Task: estimate the GGA-PBEsol result for CoNiFe6 (Cmmm).
Answer: net magnetic moment μ 2.0 μ_B/atom

Q: What does PET-OMat-S+D3(BJ) (machine-learned potential) give for PtSeSO₈ (Cm, monoclinic) (ε_biax = +1.6% in the (010) plane)?
A: The volume is 14 Å³/atom.

Q: What does r2SCAN meta-GGA give for BeHgCdTe₃ (Imm2, orthorhombic)?
A: The calculated electronic band gap is 1.0 eV.

Q: What does r2SCAN with HSE06 band edges give for the oxygen self-interstitial (Oᵢ) in Li₂W₂O₇ (P1̄, triclinic)?
A: The ZPL energy for hole capture by the -2 charge state is 2.77 eV, the E_rel (h⁺ capture at q = -2) is 1.34 eV, the mean energy of the phonons coupled to hole capture by a centre of charge -2 is 43 meV, the lower limit of the Huang-Rhys parameter for hole capture at q = -2 is 31.1, the ΔEb (classical, nonradiative hole capture, q = -2) is 0.38 eV and the peak emission energy Eem for hole capture at charge -2 (if radiative) is 1.43 eV.

Q: What does r2SCAN meta-GGA give for CuAgZn₄ (P4/mmm, tetragonal)?
A: The reflectance at 450 nm is 67 %, the reflectance at 550 nm is 65 %, the reflectance at 633 nm is 63 % and the reflectance at 650 nm is 63 %.

Task: estimate the r2SCAN+D3(BJ)-ATM result for the (100) surface of Hg3ZnTe4 (I-42m) (6.4 Å film) (remark: doubtful: the cells may differ in a second way, such as a distortion that only some of them made, so their differences needn't come from the stated change).
Answer: valence band maximum below the vacuum level 5.6 eV

Task: estimate the r2SCAN with HSE06 band edges result for a carbon atom occupying a nitrogen lattice site (C_N) in YWN₃ (C2/c, monoclinic) (Wyck. 8f, x/a = 0.14, y/b = 0.5, z/c = 0.44) (remark: further charges may be stable).
Answer: emission FWHM at 300 K for electron capture in charge state 0 0.40 eV

Q: What does HSE06 hybrid DFT give for the phosphorus-vacancy pair (P_Te–V_Te) in CdTe?
A: The μ_spin(q = +1) is 0 μ_B.

Task: estimate the r2SCAN meta-GGA result for Y₆RuGa₂ (P6̄2m, hexagonal).
Answer: magnitude of e²qQ/h at the Ga site 8.41 MHz and Ga NQR frequency ν_NQR (highest line) 4.21 MHz

Task: estimate the r2SCAN meta-GGA result for LaFeRuP₂ (I4̄m2, tetragonal).
Answer: K 90.8 GPa

Q: What does r2SCAN meta-GGA give for NaZnHSe (R3̄m, rhombohedral) (calculated at 300 K)?
A: The third- to second-order force ratio F3/F2 in percent at classical thermal displacements is 27.

Task: estimate the r2SCAN meta-GGA result for Li6IrO6 (R-3).
Answer: electron effective mass in the ab plane 7.1 mₑ and conduction-band effective mass along c 4.2 mₑ

Q: What does r2SCAN meta-GGA give for Li₃SbS₃Te (R3m, rhombohedral)?
A: The density ρ is 2.495 g/cm3, the mean nearest-neighbour (NN) spacing is 2.435 angstrom, the lattice parameter along the a axis is 9.214 angstrom, the c-axis length is 9.950 angstrom and the mean distance between the antimony site and the 3 closest atoms is 2.351 angstrom.

Task: estimate the r2SCAN+rVV10 with HSE06 band edges result for Fm-3m ScS(100) on P-3m1 ZrSe2(0001) (remark: this method failed a lab check: a barrier's change between two metals on one substrate).
Answer: electron barrier height 0.13 eV and hole barrier height 0.72 eV

Task: estimate the r2SCAN meta-GGA result for MgGa₁₂Al₇ (R3̄, rhombohedral).
Answer: imaginary dielectric function ε2 (interband only) at 3 eV 8.0 and imaginary dielectric function ε2 (interband only) at 5 eV 1.8

Q: What does rMS-RPBEl give for LiMgPtPb (F4̄3m, cubic)?
A: The volume is 18 Å³/atom.